When ordered InAs0.8Sb0.2 in I-4m2, #119 (+0.8% [001] uniaxial strain) is calculated with r²SCAN, the mean transverse normal strain is -0.280 %.
We ran r2SCAN+rVV10 on H2Ca2O3 in P-3m1, #164 (+1.6% [11-20] uniaxial strain) and found that its mean transverse normal strain is -0.337 %.
We ran PBEsol on wurtzite CdO in P63mc (-2% uniaxial strain along [11-20]) and found that its mean transverse normal strain is 0.911 %.
When BaCdAsF in P4/nmm, #129 (-1.5% [001] uniaxial strain) is calculated with PBEsol, the mean transverse normal strain is 0.411 %.
When chalcopyrite CuAlSe2 (+0.75% [110] uniaxial strain) is calculated with HSE06, the mean transverse normal strain is -0.219 %.